First-principles data

Pd6AuSb2 [C2/m]
functional: r2SCAN
interband ε2 (0.5 eV): 77
interband ε2 (0.75 eV): 45
interband ε2 (1 eV): 30
interband ε2 (1.25 eV): 24
interband ε2 (1.5 eV): 19
interband ε2 (2 eV): 14